- Li2ZrN2 (P-3m1): r²SCAN isochoric heat capacity (50 K) 6.5 J/(mol K), isochoric heat capacity (100 K) 23.0 J/(mol K), isochoric heat capacity (200 K) 63.5 J/(mol K), isochoric heat capacity (298 K) 88.5 J/(mol K), isochoric heat capacity (600 K) 114.0 J/(mol K), isochoric heat capacity (1000 K) 120.5 J/(mol K)
- orthorhombic Ba4Gd2Cd3S10 (Cmc2_1, no. 36): r2SCAN+rVV10 isochoric heat capacity (50 K) 167 J/(mol K), isochoric heat capacity (100 K) 312 J/(mol K), isochoric heat capacity (200 K) 418 J/(mol K), isochoric heat capacity (298 K) 446 J/(mol K), isochoric heat capacity (600 K) 467 J/(mol K), isochoric heat capacity (1000 K) 471 J/(mol K)
- monoclinic Sr4LaO(BO3)3 (Cm, no. 8): r²SCAN isochoric heat capacity (50 K) 72 J/(mol K), isochoric heat capacity (100 K) 167 J/(mol K), isochoric heat capacity (200 K) 266 J/(mol K), isochoric heat capacity (298 K) 320 J/(mol K), isochoric heat capacity (600 K) 396 J/(mol K), isochoric heat capacity (1000 K) 427 J/(mol K)
- rhombohedral Rb3Sc3HfSe8 (R-3m, no. 166): r2SCAN+rVV10 isochoric heat capacity (50 K) 142 J/(mol K), isochoric heat capacity (100 K) 268 J/(mol K), isochoric heat capacity (200 K) 340 J/(mol K), isochoric heat capacity (298 K) 358 J/(mol K), isochoric heat capacity (600 K) 370 J/(mol K), isochoric heat capacity (1000 K) 372 J/(mol K)
- monoclinic Mg3Se2S (Cc, no. 9): r2SCAN+rVV10 isochoric heat capacity (50 K) 36.0 J/(mol K), isochoric heat capacity (100 K) 76.8 J/(mol K), isochoric heat capacity (200 K) 120.6 J/(mol K), isochoric heat capacity (298 K) 135.0 J/(mol K), isochoric heat capacity (600 K) 145.8 J/(mol K), isochoric heat capacity (1000 K) 148.2 J/(mol K)
- trigonal BiInIrO6 (P-31c, no. 163): r²SCAN isochoric heat capacity (50 K) 42.3 J/(mol K), isochoric heat capacity (100 K) 83.7 J/(mol K), isochoric heat capacity (200 K) 144.9 J/(mol K), isochoric heat capacity (298 K) 178.2 J/(mol K), isochoric heat capacity (600 K) 210.6 J/(mol K), isochoric heat capacity (1000 K) 219.6 J/(mol K)
- BiCrWO6 (P42nm): r2SCAN+U isochoric heat capacity (50 K) 30.6 J/(mol K), isochoric heat capacity (100 K) 72.9 J/(mol K), isochoric heat capacity (200 K) 137.7 J/(mol K), isochoric heat capacity (298 K) 172.8 J/(mol K), isochoric heat capacity (600 K) 208.8 J/(mol K), isochoric heat capacity (1000 K) 218.7 J/(mol K)
- ZrMnSi (Pnma): r²SCAN isochoric heat capacity (50 K) 9.9 J/(mol K), isochoric heat capacity (100 K) 34.2 J/(mol K), isochoric heat capacity (200 K) 58.5 J/(mol K), isochoric heat capacity (298 K) 66.6 J/(mol K), isochoric heat capacity (600 K) 72.6 J/(mol K), isochoric heat capacity (1000 K) 74.1 J/(mol K)
- trigonal BiFeSbO6 (P-3, no. 147): r2SCAN+U isochoric heat capacity (50 K) 27.0 J/(mol K), isochoric heat capacity (100 K) 69.3 J/(mol K), isochoric heat capacity (200 K) 136.8 J/(mol K), isochoric heat capacity (298 K) 172.8 J/(mol K), isochoric heat capacity (600 K) 208.8 J/(mol K), isochoric heat capacity (1000 K) 218.7 J/(mol K)
- tetragonal PrRu2P2 (I4/mmm, no. 139): r²SCAN isochoric heat capacity (50 K) 30.5 J/(mol K), isochoric heat capacity (100 K) 63.0 J/(mol K), isochoric heat capacity (200 K) 98.5 J/(mol K), isochoric heat capacity (298 K) 111.5 J/(mol K), isochoric heat capacity (600 K) 121.0 J/(mol K), isochoric heat capacity (1000 K) 123.5 J/(mol K)
- SrCu2O2 (I41/amd): r²SCAN isochoric heat capacity (50 K) 36.0 J/(mol K), isochoric heat capacity (100 K) 67.5 J/(mol K), isochoric heat capacity (200 K) 93.5 J/(mol K), isochoric heat capacity (298 K) 106.5 J/(mol K), isochoric heat capacity (600 K) 119.0 J/(mol K), isochoric heat capacity (1000 K) 122.5 J/(mol K)
- hexagonal Na6MnSe4 (P6_3mc, no. 186): r2SCAN+rVV10 isochoric heat capacity (50 K) 101 J/(mol K), isochoric heat capacity (100 K) 196 J/(mol K), isochoric heat capacity (200 K) 250 J/(mol K), isochoric heat capacity (298 K) 263 J/(mol K), isochoric heat capacity (600 K) 272 J/(mol K), isochoric heat capacity (1000 K) 273 J/(mol K)
- tetragonal Tl6SI4 (P4/mnc, no. 128): r2SCAN+rVV10 isochoric heat capacity (50 K) 211 J/(mol K), isochoric heat capacity (100 K) 253 J/(mol K), isochoric heat capacity (200 K) 268 J/(mol K), isochoric heat capacity (298 K) 272 J/(mol K), isochoric heat capacity (600 K) 274 J/(mol K), isochoric heat capacity (1000 K) 274 J/(mol K)
- rhombohedral MnHfO3 (R-3, no. 148): r2SCAN+U isochoric heat capacity (50 K) 16.0 J/(mol K), isochoric heat capacity (100 K) 43.0 J/(mol K), isochoric heat capacity (200 K) 80.5 J/(mol K), isochoric heat capacity (298 K) 99.5 J/(mol K), isochoric heat capacity (600 K) 117.0 J/(mol K), isochoric heat capacity (1000 K) 122.0 J/(mol K)
- monoclinic ordered Sr3SbAs0.5P0.5 (P2_1/c, no. 14): r2SCAN+rVV10 isochoric heat capacity (50 K) 61.5 J/(mol K), isochoric heat capacity (100 K) 98.0 J/(mol K), isochoric heat capacity (200 K) 116.5 J/(mol K), isochoric heat capacity (298 K) 121.0 J/(mol K), isochoric heat capacity (600 K) 123.5 J/(mol K), isochoric heat capacity (1000 K) 124.5 J/(mol K)
- tetragonal RbCuBr3 (I4/mmm, no. 139): r2SCAN+rVV10 isochoric heat capacity (50 K) 75.5 J/(mol K), isochoric heat capacity (100 K) 104.5 J/(mol K), isochoric heat capacity (200 K) 118.5 J/(mol K), isochoric heat capacity (298 K) 121.5 J/(mol K), isochoric heat capacity (600 K) 124.0 J/(mol K), isochoric heat capacity (1000 K) 124.5 J/(mol K)
- hexagonal FeInO3 (P6_3/mmc, no. 194): r2SCAN+U isochoric heat capacity (50 K) 12.5 J/(mol K), isochoric heat capacity (100 K) 36.5 J/(mol K), isochoric heat capacity (200 K) 76.5 J/(mol K), isochoric heat capacity (298 K) 97.0 J/(mol K), isochoric heat capacity (600 K) 116.5 J/(mol K), isochoric heat capacity (1000 K) 121.5 J/(mol K)
- rhombohedral YBi2FeO6 (R3, no. 146): r2SCAN+U isochoric heat capacity (50 K) 47 J/(mol K), isochoric heat capacity (100 K) 102 J/(mol K), isochoric heat capacity (200 K) 176 J/(mol K), isochoric heat capacity (298 K) 209 J/(mol K), isochoric heat capacity (600 K) 238 J/(mol K), isochoric heat capacity (1000 K) 245 J/(mol K)
- hexagonal Er3BeCrS7 (P6_3, no. 173): r²SCAN isochoric heat capacity (50 K) 64 J/(mol K), isochoric heat capacity (100 K) 146 J/(mol K), isochoric heat capacity (200 K) 233 J/(mol K), isochoric heat capacity (298 K) 265 J/(mol K), isochoric heat capacity (600 K) 289 J/(mol K), isochoric heat capacity (1000 K) 295 J/(mol K)
- hexagonal CsMgI3 (P6_3/mmc, no. 194): r2SCAN+rVV10 isochoric heat capacity (50 K) 80.5 J/(mol K), isochoric heat capacity (100 K) 106.0 J/(mol K), isochoric heat capacity (200 K) 119.0 J/(mol K), isochoric heat capacity (298 K) 122.0 J/(mol K), isochoric heat capacity (600 K) 124.0 J/(mol K), isochoric heat capacity (1000 K) 124.5 J/(mol K)
- orthorhombic MgSn2O5 (Cmcm, no. 63): r²SCAN isochoric heat capacity (50 K) 18.4 J/(mol K), isochoric heat capacity (100 K) 56.8 J/(mol K), isochoric heat capacity (200 K) 116.0 J/(mol K), isochoric heat capacity (298 K) 149.6 J/(mol K), isochoric heat capacity (600 K) 184.0 J/(mol K), isochoric heat capacity (1000 K) 193.6 J/(mol K)
- monoclinic SnHPO3 (Cc, no. 9): r2SCAN+rVV10 isochoric heat capacity (50 K) 24.0 J/(mol K), isochoric heat capacity (100 K) 47.4 J/(mol K), isochoric heat capacity (200 K) 75.0 J/(mol K), isochoric heat capacity (298 K) 92.4 J/(mol K), isochoric heat capacity (600 K) 121.8 J/(mol K), isochoric heat capacity (1000 K) 136.2 J/(mol K)
- orthorhombic LaGaOS2 (Pbcm, no. 57): r²SCAN isochoric heat capacity (50 K) 26.0 J/(mol K), isochoric heat capacity (100 K) 60.0 J/(mol K), isochoric heat capacity (200 K) 94.5 J/(mol K), isochoric heat capacity (298 K) 108.0 J/(mol K), isochoric heat capacity (600 K) 120.0 J/(mol K), isochoric heat capacity (1000 K) 123.0 J/(mol K)
- monoclinic Co(C10H8N2)(C2O4) (C2, no. 5): r2SCAN+rVV10 isochoric heat capacity (50 K) 57 J/(mol K), isochoric heat capacity (100 K) 113 J/(mol K), isochoric heat capacity (200 K) 197 J/(mol K), isochoric heat capacity (298 K) 270 J/(mol K), isochoric heat capacity (600 K) 437 J/(mol K), isochoric heat capacity (1000 K) 543 J/(mol K)